- Ag5Cd8 (I-43m): DFT-r2SCAN modulus of elasticity in shear 41.5 GPa, Young's modulus 106 GPa, Poisson ratio (ν) 0.28, volumetric mass density 9.51 g/cm^3, bulk modulus (K) 79.9 GPa, A_U 0.00
- La3Ir2Al4 (No. 12): DFT-r2SCAN free-carrier plasma frequency 2.46 eV, Fermi velocity v_F (rms) 2.91 ×10⁵ m/s, product of resistivity and mean free path 25.6 ×10⁻¹⁶ Ω m², ħω_p,min 2.14 eV, maximum plasma energy ħω_p 2.80 eV, ρ_0λ along the best axis 22.2 ×10⁻¹⁶ Ω m²
- MgTiRhPd (F-43m): DFT-r2SCAN electronic DOS at the Fermi energy 0.70 per eV per atom
- AgMg2AlSe4 (No. 121): perturbation theory (r2SCAN) AMSET input high-frequency relative permittivity 5.0
- Ta2Co3Si (P63/mmc): DFT-r2SCAN wavelength of the reflectance dip 530 nm, reflectance at the dip 52 %
- Sr2Zn3Al (No. 8): DFT-r2SCAN real part of the dielectric function at 633 nm -9.0, imaginary part of the dielectric constant at a wavelength of 633 nm 22
- Dy(SeO3)Cl (Pnma), at 300 K: DFT-r2SCAN median mean free path Λ of thermal energy carriers 20 nm, median speed of heat-carrying phonons 2.2 km/s, median lifetime of heat-carrying phonons 6.7 ps
- SnNb4Se8 (No. 12): r2SCAN+rVV10 mean Sn Bader volume 23.7 Å³, mean Nb Bader volume 14.3 Å³, mean Se Bader volume 26.4 Å³
- SrNi4O8 (No. 166): a test of r2SCAN+U's magnetic order (no splitting calculated) (remark: not an altermagnet) average altermagnetic spin splitting (HSE06) 0.000 eV
- scheelite calcium chromate, at a temperature of 600 K: DFT-r2SCAN a-axis lattice thermal conductivity of a single 100 nm grain 2.1 W/(m·K), lattice thermal conductivity along the b axis within a single 100 nm grain 2.1 W/(m·K), lattice thermal conductivity along the c axis within a single 100 nm grain 1.6 W/(m·K)
- BaTiN2 (No. 129): r2SCAN + SOC (remark: The undoped crystal's own electrons and holes change the coefficient by 10 μV/K or more up to 10¹⁸ per cm³ at 900 K, and the second set's often at heavier doping and lower temperature too. Those values hang on the gap, and on giving electrons and holes the same relaxation time. r2SCAN usually makes a gap too narrow. HSE06 gives these bands a gap of 1.74 eV) thermopower S (undoped, T = 600 K) -362 uV/K, thermopower S (undoped, T = 900 K) -212 uV/K
- Sc2Pd9In (P4/mmm): DFT-r2SCAN unscreened Drude plasma frequency ħω_p 3.92 eV, minimum unscreened plasma energy over polarizations 2.96 eV, position of the lowest plasmon resonance 9.00 eV, solar-weighted absorptance of an optically thick sample 42 %, daylight transmittance of a 10 nm film 13 %, width of the hyperbolic frequency range 0.00 eV